Crystal & Space group & Theory & Remark & Magnetic moment [μB/formula unit] \\
\hline
Ni8Al & I4/mmm & PBEsol+SOC & - & 2.82 \\
Mn2CrTaO6 & R3 & PBE+U & - & 0.00 \\
Hf3CoSi3 & C2/m & r2SCAN & - & 0.00 \\
CoTeI & Pmmn & r2SCAN+rVV10 & the magnetic order is undecided & 0.00 \\